First-principles data

Compound; System; Theory; Remark; Result
tetragonal stannous oxide; cobalt interstitial migration, 1+ charge state, unpaired electrons: 2; hybrid DFT (HSE06); -; migration energy barrier E_m parallel to the (0 0 1) plane 0.50 eV
θ-aluminium oxide; migration of the C_O–V_O pair, neutral charge state; hybrid DFT (HSE06); "r2SCAN's barrier changed by +0.39 eV from the smaller supercell to the larger, so it may not be converged in the cell's size; r2SCAN's value in the smaller cell, where this and the later corrections are taken, differs from the larger cell's by 0.39 eV; this method missed its lab check"; E_mig for diffusion along [0 1 0] 3.32 eV